Computed values

Calculations on Mn(Cu) in CuKS in Pnma with DFT-HSE06 yield a donor level (+/0) above E_v of 1.26 eV and a donor level (+/0) below E_c of 1.68 eV.
With r2SCAN+rVV10, we obtain for hexagonal GST in P-3m1 a mean Bader basin volume V_Bader of Ge of 21.6 Å^3, a mean Bader basin volume V_Bader of Sb of 25.6 Å^3 and a mean Bader basin volume V_Bader of Te of 35.5 Å^3.
Calculations on scandium chloride in R-3 with r2SCAN+D3(BJ) yield a maximum zone-centre phonon frequency ω_max of the modelled cell of 358.6 1/cm.
Calculations on the Cl(Te)-P(Te) associate in zinc telluride with DFT-HSE06 (remark: the host may rearrange around Cl_Te–P_Te(-2); shallow levels aren't counted) yield a q_min (most negative stable charge) of -2 e.
With DFT-r2SCAN, we obtain for CmSi2 in I4_1/amd an elastic modulus c11 of 125 GPa, an elastic modulus c12 of 54.0 GPa, an elastic modulus c13 of 74.8 GPa, an elastic modulus c33 of 137 GPa, an elastic modulus c44 of 38.3 GPa and an elastic modulus c66 of 64.1 GPa.
With r2SCAN+U, we obtain for FeNi2O4 in Fd-3m a ρ of 5.60 g/cc, a formation energy ΔE_cp relative to the most competing phases of 14 meV atom⁻¹ and a DOS at the Fermi level of 0.37 per eV per atom.
Calculations on NbCr2Si in Ama2 (on the lattice of Ta2NbSi) with DFT-r2SCAN yield a calculated bandgap energy of 0.00 eV.
Calculations on Tl2CuNiF6 in P4/mmm with r2SCAN+U yield a Cu spin moment magnitude (with SOC) of 0.73 Bohr magnetons and a Ni spin moment magnitude (with SOC) of 1.73 Bohr magnetons.
With r2SCAN with hybrid band edges, we obtain for amorphous HfSiO4 on GaN (remark: a learned potential made the glass) a hole injection barrier of 1.49 eV.
With PBEsol with spin–orbit coupling, we obtain for YPt5Sb in P4/mmm a maximum phonon energy of 28 meV.
With PET-OMAD-S (machine-learned potential), we obtain for GaIn5Pd2Ir4 in I4/mmm a bulk modulus B of 167 GPa.
With DFT-r2SCAN, we obtain for Sc2S3 in C2/m a shear modulus G of 43.2 GPa, a Young modulus of 105 GPa, a Poisson coefficient of 0.22, a ρ of 2.90 g/cc, a B of 61.3 GPa and an A^U of 0.10. In experiments on Sc2S3 (Fddd), the density is 2.91 g/cm³.
Calculations on Ac2PbBr8 in C2/m with r2SCAN+rVV10 yield a valence band DOS mass of 5.4 m_0, a valence-band effective DOS at 300 K of 3.1e+20 per cm³ and a splitting of the top two valence bands of 0.38 eV.
With DFT-r2SCAN, we obtain for Ga6MgCa5 in Immm an elastic modulus c44 of 41.6 GPa, an elastic modulus c55 of 10.6 GPa and an elastic modulus c66 of 30.1 GPa.
Calculations on PtMo4Nb5 in P4/mmm with DFT-r2SCAN yield a ρ × λ (worst axis) of 14.9 ×10⁻¹⁶ Ω m².
With r2SCAN+rVV10, we obtain for Zn2PbK2Se4 in C2/m a distance between the nearest zinc and selenium atoms of 2.39 Å, a distance between the nearest lead and selenium atoms of 3.03 Å and a distance between the nearest potassium and selenium atoms of 3.36 Å.